Cu<sub>2</sub>SnTe<sub>3</sub> (copper tin telluride) in Imm2, Cu and Sn on each other's sites, charge: 0 by r2SCAN+rVV10 => total energy change on exchanging the positions of two nearby atoms 0.96 eV
Ga<sub>2</sub>Ag<sub>2</sub>GeO<sub>6</sub> in C2/m, at 6 GPa by hybrid DFT (HSE06) => lowest q = 0 optical phonon frequency ν<sub>opt</sub> (minus sign if imaginary) 53.14 cm^-1
Pd<sub>5</sub>Au<sub>2</sub>Te (palladium gold telluride) in I4/mmm by DFT (r2SCAN) => 11 component of the elastic stiffness tensor in Voigt notation 190 GPa, 12 component of the elastic stiffness tensor in Voigt notation 129 GPa, 13 component of the elastic stiffness tensor in Voigt notation 153 GPa, 33 component of the elastic stiffness tensor in Voigt notation 174 GPa, 44 component of the elastic stiffness tensor in Voigt notation 52.0 GPa, 66 component of the elastic stiffness tensor in Voigt notation 23.0 GPa
amorphous Si69Ge31 oxide by r2SCAN+rVV10 (remark: a learned potential made the glass) => density 2.70 g cm⁻³
diamond cubic Si in Fd-3m, C–Cl complex (C<sub>Si</sub>–Cl<sub>i</sub>) by hybrid DFT (HSE06) (remark: shallow levels aren't counted) => q<sub>max</sub> (most positive stable charge) 1 e, lowest stable net charge -1 e
C<sub>2</sub>H<sub>3</sub>AuClN in P2<sub>1</sub>/m, at 1.5 GPa by rVV10 => volume 12.8 Å³/atom
Ta3Mn7FeAl in P3m1, (01-13) surface by DFT (r2SCAN) => E<sub>surf</sub> 2.24 J m⁻²
Co<sub>2</sub>NiTe<sub>6</sub> (cobalt nickel telluride) in P-31m, sheet, 1 layer by r2SCAN+rVV10 => cleavage energy E<sub>cl</sub> 0.65 J m⁻²